Calculated properties

According to r²SCAN+U, strontium cobaltite [Pna21] has a nearest-neighbour Co–O distance of 1.83 Å and a nearest-neighbour Sr–O distance of 2.54 Å.
At the r2SCAN level, In2Pd2Zr [Pmmn] shows a Zr 4d projected DOS at the Fermi level (states/eV per Zr atom) of 0.83, a Pd 4d projected DOS at the Fermi level (states/eV per Pd atom) of 0.19, an In 5s projected DOS at the Fermi level (states/eV per In atom) of 0.031 and an In 5p projected DOS at the Fermi level (states/eV per In atom) of 0.31.
At the r²SCAN+rVV10 level, Ca2Rb3Br7 [I4/mmm] shows an occupation n_4p per Rb atom of 6.0, an occupied Rb 4p band centre relative to the VBM of -9.37 eV, an occupation n_4p per Br atom of 5.8 and an occupied Br 4p band centre relative to the VBM of -1.08 eV.
At the r²SCAN+rVV10 level, C5H3BrO2 [Pna21] shows a calculated direct gap Eg^dir of 3.07 eV.
At the r²SCAN+rVV10 shifted to the HSE06 gap level, AuBaLiSe2 [Cmme] shows an index of refraction along a at a wavelength of 589 nm of 2.91, a refractive index nb at 589 nm of 2.99 and a refractive index along the c axis at 589 nm of 2.80.
At the r²SCAN+rVV10 level, URb2Sb2S6 [C2/m] shows a convex hull distance ΔE_hull of 47 meV/atom, an E_coh per atom of 3.96 eV/atom and a theoretical density of 4.31 g/cm^3.
At the r²SCAN+rVV10 shifted to the HSE06 gap level, Sr3PoSe2 [P-3m1] shows a refractive index in the long-wavelength limit of 2.32, an electronic part of the relative permittivity (εel) of 5.40, a RI at 589 nm of 2.50, a long-wavelength refractive-index anisotropy of 0.003, a Δn at 589 nm of 0.015 and a threshold energy for direct absorption of 1 per micrometer of 2.68 eV.
According to HSE06+TS (on r²SCAN+D4's structures), As2O3 [P21] (scheme: MBD-FI, parts: layers) has an interlayer binding energy at the HSE06+TS level of 14.07 meV Å⁻².
According to PBEsol, AlB3N3As [Pm] has a lowest zone-center optical phonon frequency (negative if imaginary) of 106.1 cm⁻¹.
At the r2SCAN level, Fe2PtAl [F-43m] shows an ε1 at 633 nm of -5.9 and an ε″(633 nm) of 19.
According to r²SCAN with HSE06 band edges, a niobium dopant on a thorium site in thorium oxyselenide [P4/nmm] has a (+1/0) donor level below the conduction band of 1.05 eV and a (0/-1) acceptor level above the valence band of 1.25 eV.
According to r²SCAN+rVV10 with HSE06 band edges, hexagonal AlN(11-20) with a bcc K(110) overlayer (remark: this method failed a lab check: a barrier's change between two metals on one substrate) has an n-type Schottky barrier of 1.74 eV and a p-type Schottky barrier of 3.91 eV.